DFT results

At the r²SCAN level, Pd3AgGa2 in P4/mmm shows a (ρλ)_max (worst transport axis) of 12.7 ×10⁻¹⁶ Ω m².
At the r2SCAN+rVV10 level, rhombohedral BiAuLa in R-3m, rhombohedral shows a (ρλ)_max (worst transport axis) of 39.4 ×10⁻¹⁶ Ω m².
At the r²SCAN level, orthorhombic Rh6MnMg5 in Cmmm, orthorhombic shows a (ρλ)_max (worst transport axis) of 14.6 ×10⁻¹⁶ Ω m².
At the r²SCAN level, tetragonal Zn2HgAuMg2Sc2 in P-4m2, tetragonal shows a (ρλ)_max (worst transport axis) of 20.5 ×10⁻¹⁶ Ω m².
According to r²SCAN, TiVAl2 in P4/mmm has a (ρλ)_max (worst transport axis) of 20.2 ×10⁻¹⁶ Ω m².
According to r²SCAN, orthorhombic Rh2NaO4 in Pnma, orthorhombic has a (ρλ)_max (worst transport axis) of 302 ×10⁻¹⁶ Ω m² and a degree of spin polarization of the current of -62 %.
At the r²SCAN level, EuYNi2Ge4 in Amm2 shows a (ρλ)_max (worst transport axis) of 25.1 ×10⁻¹⁶ Ω m².
According to r²SCAN, hexagonal Al3CuHf3Si2 in P-62m, hexagonal has a (ρλ)_max (worst transport axis) of 59.0 ×10⁻¹⁶ Ω m².
According to r²SCAN, rhombohedral Pd3RhMg4 in R-3m, rhombohedral has a (ρλ)_max (worst transport axis) of 17.3 ×10⁻¹⁶ Ω m².
According to r²SCAN, YMg11Ni in C2/m has a (ρλ)_max (worst transport axis) of 16.2 ×10⁻¹⁶ Ω m².
According to r²SCAN, tetragonal Zn3YCa2 in P4/mmm, tetragonal has a (ρλ)_max (worst transport axis) of 16.0 ×10⁻¹⁶ Ω m².
According to r²SCAN, orthorhombic AlMn5 in Cmmm, orthorhombic has a (ρλ)_max (worst transport axis) of 14.8 ×10⁻¹⁶ Ω m².
According to r²SCAN, orthorhombic VNb2Si6 in C222, orthorhombic has a (ρλ)_max (worst transport axis) of 21.3 ×10⁻¹⁶ Ω m².
According to r²SCAN, tetragonal NiFeP in P4/nmm, tetragonal has a (ρλ)_max (worst transport axis) of 31.8 ×10⁻¹⁶ Ω m² and a degree of spin polarization of the current of 18 %.
According to r²SCAN, MgCr2Ir3 in P4/mmm has a (ρλ)_max (worst transport axis) of 29.8 ×10⁻¹⁶ Ω m².
At the r²SCAN level, hexagonal IrHfGe in P-62m, hexagonal shows a (ρλ)_max (worst transport axis) of 31.0 ×10⁻¹⁶ Ω m².